r2SCAN meta-GGA predicts that Ca3YS4 in #65 has a convex hull distance ΔE_hull of 15 meV atom⁻¹, an atomization energy per atom of 5.17 eV per atom, a DOS(E_F) of 0.22 per eV per atom, a bare electronic specific heat coefficient γ of 4.16 mJ/(mol K²) and a ρ of 3.13 g/cm³.

r2SCAN meta-GGA predicts that Sc5Ti5Sn6 in #38 has a convex hull distance ΔE_hull of 6 meV atom⁻¹, an atomization energy per atom of 4.54 eV per atom, a DOS(E_F) of 0.50 per eV per atom, a bare electronic specific heat coefficient γ of 18.7 mJ/(mol K²), a ρ of 5.79 g/cm³ and a SOC-corrected formation energy of -0.597 eV per atom.

r2SCAN meta-GGA predicts that SrAu10In in #47 has a convex hull distance ΔE_hull of 38 meV atom⁻¹, an atomization energy per atom of 3.45 eV per atom, a DOS(E_F) of 0.34 per eV per atom, a bare electronic specific heat coefficient γ of 9.5 mJ/(mol K²), a ρ of 14.34 g/cm³ and a SOC-corrected formation energy of -0.253 eV per atom.

r2SCAN meta-GGA predicts that CrPd6Au2 in P42/mnm has a convex hull distance ΔE_hull of 4 meV atom⁻¹, an atomization energy per atom of 4.00 eV per atom, a DOS(E_F) of 1.08 per eV per atom, a bare electronic specific heat coefficient γ of 22.95 mJ/(mol K²), a ρ of 12.99 g/cm³ and a SOC-corrected formation energy of -0.128 eV per atom.

r2SCAN meta-GGA predicts that CuAg4Ga7 in #164 has a convex hull distance ΔE_hull of 83 meV atom⁻¹, an atomization energy per atom of 2.89 eV per atom, a DOS(E_F) of 0.27 per eV per atom, a bare electronic specific heat coefficient γ of 7.7 mJ/(mol K²) and a ρ of 8.23 g/cm³.

r2SCAN meta-GGA gives Y2Nb4Al3N3 in #15 a convex hull distance ΔE_hull of 125 meV atom⁻¹, an atomization energy per atom of 5.92 eV per atom, a DOS(E_F) of 0.47 per eV per atom, a bare electronic specific heat coefficient γ of 13.2 mJ/(mol K²) and a ρ of 5.96 g/cm³.

r2SCAN meta-GGA gives Sr8ZnGa2 in C2/m a convex hull distance ΔE_hull of 28 meV atom⁻¹, an atomization energy per atom of 2.15 eV per atom, a DOS(E_F) of 0.50 per eV per atom, a bare electronic specific heat coefficient γ of 13.1 mJ/(mol K²) and a ρ of 3.51 g/cm³.

r2SCAN meta-GGA predicts that LaFe2Al2B in #123 has a convex hull distance ΔE_hull of 111 meV atom⁻¹, an atomization energy per atom of 4.73 eV per atom, a DOS(E_F) of 0.37 per eV per atom, a bare electronic specific heat coefficient γ of 5.22 mJ/(mol K²) and a ρ of 5.49 g/cm³.

r2SCAN meta-GGA predicts that Ca4ZnAl3 in #25 has a convex hull distance ΔE_hull of 36 meV atom⁻¹, an atomization energy per atom of 2.82 eV per atom, a DOS(E_F) of 0.49 per eV per atom, a bare electronic specific heat coefficient γ of 9.20 mJ/(mol K²) and a ρ of 2.35 g/cm³.

r2SCAN meta-GGA predicts that Ca3Ag in #62 has a convex hull distance ΔE_hull of 0.0 meV atom⁻¹, an atomization energy per atom of 2.46 eV per atom, a DOS(E_F) of 0.91 per eV per atom, a bare electronic specific heat coefficient γ of 8.56 mJ/(mol K²) and a ρ of 2.75 g/cm³.

r2SCAN meta-GGA predicts that ScTa4S8 in #194 has a convex hull distance ΔE_hull of 0.0 meV atom⁻¹, an atomization energy per atom of 6.06 eV per atom, a DOS(E_F) of 0.34 per eV per atom, a bare electronic specific heat coefficient γ of 10.5 mJ/(mol K²), a ρ of 6.83 g/cm³ and a SOC-corrected formation energy of -1.474 eV per atom.

r2SCAN+rVV10 predicts that CaLaTe2 in #166 has a convex hull distance ΔE_hull of 40 meV atom⁻¹, an atomization energy per atom of 4.71 eV per atom, a DOS(E_F) of 0.47 per eV per atom, a bare electronic specific heat coefficient γ of 4.40 mJ/(mol K²), a ρ of 5.52 g/cm³ and a SOC-corrected formation energy of -1.837 eV per atom.

r2SCAN meta-GGA predicts that Sc4HfCo5 in #123 has a convex hull distance ΔE_hull of 5 meV atom⁻¹, an atomization energy per atom of 4.94 eV per atom, a DOS(E_F) of 0.35 per eV per atom, a bare electronic specific heat coefficient γ of 8.3 mJ/(mol K²), a ρ of 6.97 g/cm³ and a SOC-corrected formation energy of -0.332 eV per atom.

r2SCAN meta-GGA gives Eu2OCl3 in #12 a convex hull distance ΔE_hull of 12 meV atom⁻¹, an atomization energy per atom of 4.70 eV per atom, a DOS(E_F) of 1.58 per eV per atom, a bare electronic specific heat coefficient γ of 22.38 mJ/(mol K²) and a ρ of 4.79 g/cm³.

r2SCAN meta-GGA gives Co3Ni2Rh2 in #12 a convex hull distance ΔE_hull of 55 meV atom⁻¹, an atomization energy per atom of 4.88 eV per atom, a DOS(E_F) of 0.98 per eV per atom, a bare electronic specific heat coefficient γ of 16.17 mJ/(mol K²) and a ρ of 10.07 g/cm³.

r2SCAN meta-GGA predicts that Mg6In5Ga in C2/m has a convex hull distance ΔE_hull of 40 meV atom⁻¹, an atomization energy per atom of 2.19 eV per atom, a DOS(E_F) of 0.35 per eV per atom, a bare electronic specific heat coefficient γ of 10.1 mJ/(mol K²) and a ρ of 4.83 g/cm³.